With MACE-MPA-0 (machine-learned potential), we obtain for ZnNiRhZr [F$\bar{4}$3m] a volume of the unit cell of 242.2 Å³ and a number of atoms in the cell of 16. With r²SCAN, we obtain for AgSnO(PO4) [No. 15] a volume of the unit cell of 397.8 Å³ and a number of atoms in the cell of 32. Calculations on rock-salt CdS with r²SCAN yield a volume of the unit cell (8 atoms) of 162.2 Å³. With r2SCAN, at 300 K with vibrations, we obtain for RuB2-type OsB$_2$ a volume of the unit cell of 55.44 Å³ and a number of formula units Z of 2. Calculations on Ag$_3$CuRh [Cm] with MACE-MPA-0 (machine-learned potential) yield a volume of the unit cell of 160.8 Å³ and a number of formula units Z of 2. With HSE, we obtain for AlInNa$_2$Se$_4$ [I$\bar{4}$] a volume of the unit cell of 455.7 Å³ and a number of atoms in the cell of 16. Calculations on monoclinic CoGe [C2/m] with r²SCAN yield a volume of the unit cell (Z = 8) of 207.4 Å³. With r²SCAN, we obtain for TiHf$_3$O$_8$ [R$\bar{3}$m] a volume of the unit cell (hexagonal axes) of 370.5 Å³, a number of formula units Z of 3 and a volume per atom of 10.29 Å³. Calculations on Ag$_2$CaTe$_2$ [P$\bar{3}$m1] with r2SCAN+rVV10 yield a volume of the unit cell of 135.2 Å³, a number of atoms in the cell of 5 and a volume per atom of 27.04 Å³. With mBEEF, we obtain for IrMgSb [F$\bar{4}$3m] a volume of the unit cell (Z = 4) of 234.5 Å³ and a volume per atom of 19.54 Å³. Calculations on Cu$_2$Mg$_3$P$_2$S [P4/mmm] with PET-OMAD-S (machine-learned potential) yield a volume of the unit cell (Z = 1) of 125.2 Å³. With MACE-MPA-0 (machine-learned potential), we obtain for Co3PtNi8 [C2/m] a volume of the unit cell (Z = 2) of 274.5 Å³. With r²SCAN, we obtain for W$_2$La$_3$Li$_3$O$_{12}$ [Ia$\bar{3}$d] a volume of the unit cell of 2021 Å³, a number of atoms in the cell of 160 and a volume per atom of 12.63 Å³. With PET-OMAD-S (machine-learned potential), we obtain for NaAlSi [P4/nmm] a volume of the unit cell (Z = 2) of 123.3 Å³. With r2SCAN+D3(BJ)-ATM, we obtain for Hf3Si [I-4] a volume of the unit cell of 629.0 Å³ and a number of formula units Z of 8. Calculations on NbNaSe$_2$ [P6$_3$/mmc] with WC yield a volume of the unit cell of 163.0 Å³, a number of formula units Z of 2 and a volume per atom of 20.38 Å³.